First-principles data

TlAsO₂ (space group Cc)
functional: r2SCAN+rVV10
net moment per formula unit: 0.00 μB

Sn₂K₂Si₂O₇ (space group P-3m1)
functional: r2SCAN
magnetic moment per formula unit: 0.00 μB

CrIr₃ intermetallic (space group Pm-3m)
functional: BLYP
magnetic moment per formula unit: 1.20 μB

Hf3TiN4 (space group R-3m)
functional: PBEsol
magnetic moment: 0.00 μB/formula unit

Li₂Ra₂MoO₆ (lithium radium molybdenum oxide) (space group R-3m)
functional: r2SCAN
net magnetic moment: 0.00 μB/formula unit

Ta2NbWS8 (space group Imm2)
functional: rev-vdW-DF2
magnetic moment: 0.00 μB per formula unit

Ba₄PuNb₃O₁₂ (barium plutonium niobium oxide) (space group Im-3m)
functional: r2SCAN
net magnetic moment: 6.89 μB/formula unit

MnAg₈ intermetallic (space group I4/mmm)
functional: PBEsol
remark: not the ground state
magnetic moment per formula unit: 4.39 μB

Rh₆GeSiAs₂ (space group Amm2)
functional: PBEsol
total magnetic moment: 0.00 μB per formula unit

InTe₇S₁₆ (space group R-3m)
functional: HSE06+D3
magnetic moment: 0.00 μB per formula unit

CsSmMnSe₃ (cesium samarium manganese selenide) (space group Cmcm)
functional: r2SCAN+rVV10
remark: 4f moments left out
net moment: 0.00 μB/formula unit

KRuF6 (space group R-3m)
functional: r2SCAN
magnetic moment: 0.00 μB/formula unit

Cr₂PbSeO₈ (space group Cmmm)
functional: r2SCAN+U
total magnetic moment per formula unit: 0.00 μB

AcPtSb (space group F-43m)
functional: r2SCAN+rVV10
magnetic moment: 0.00 μB/formula unit

CuSr₂N₂O₈ (space group C2/m)
functional: r2SCAN
remark: doubtful: two programs disagree under PBEsol; another spin order may be lower
net magnetic moment: 1.00 μB/formula unit

NaLiBa₂F₆ (sodium lithium barium fluoride) (space group R-3)
functional: PBEsol
magnetic moment per formula unit: 0.00 μB